## C₁₉H₁₆ClNO₂ [P1̄]
r2SCAN+rVV10 shifted to the HSE06 gap results
589 nm index of refraction with vibration direction approximately normal to (100): 1.64
refractive index at 589 nm in a direction 9° from the b axis: 1.95
n at 589 nm along the indicatrix axis 27° from the crystallographic c axis: 2.05

## NbW₄Cr₅ [P4/mmm]
HSE06 hybrid DFT results
average volume per atom: 13.7 Å³ per atom

## CaAg₁₂ [I4/mmm]
r2SCAN meta-GGA results
silver 4d occupation number per atom: 9.9
occupied Ag 4d band center relative to the Fermi level: -4.78 eV

## VAu₂/InGaP₂ (110) interface
r2SCAN with HSE06 band edges results
remark: this method failed its lab check
n-SBH: 0.89 eV
p-SBH: 0.84 eV

## Ga₂ScB₃N₆ [P6̄2m]
SOGGA results
remark: doubtful
ε∞ (isotropic average): 4.951
zero-frequency electronic refractive index (directional average): 2.225

## Mn3Rh12Ir [P4/mmm]
r2SCAN meta-GGA results
density of states at the Fermi level: 1.01 per eV per atom

## Sr₃Cu₄Al₂ [C2/m]
r2SCAN meta-GGA results
plasma frequency ωp: 3.51 eV
RMS Fermi velocity: 4.88 ×10⁵ m/s
ρ0 × λ: 21.9 ×10⁻¹⁶ Ω m²
ħω_p,min: 1.80 eV
maximum Drude plasma frequency: 4.76 eV
product of bulk resistivity and mean free path (ρ0λ) along the optimal axis: 13.9 ×10⁻¹⁶ Ω m²

## CaGa₂O₄ [Pna2₁]
r2SCAN meta-GGA results
first-neighbor distance r(Ga–O): 1.82 Å
first-neighbor distance r(Ca–O): 2.26 Å

## EuH₂ [Pnma]
r2SCAN meta-GGA results
average QTAIM charge of Eu: 1.41 e
average QTAIM charge of H: -0.71 e

## SrCdP₄O₁₂ [P2₁/c]
HSE06 hybrid DFT results
computed band gap: 6.61 eV

## MgGa2SiN4 [I-42m]
r2SCAN meta-GGA results
magnitude of the N quadrupole coupling constant: 1.78 MHz
position of the highest-frequency peak in the nitrogen NQR spectrum: 1.44 MHz

## YScZr2As4 [P2/m]
r2SCAN meta-GGA results
principal EFG component Vzz at the Y site: 0.57 ×10²¹ V/m²
ηQ(Y): 0.63
principal EFG component Vzz at the Sc site: 0.44 ×10²¹ V/m²
ηQ(Sc): 0.32
magnitude of the Sc quadrupole coupling constant: 2.33 MHz
position of the highest-frequency peak in the scandium NQR spectrum: 0.494 MHz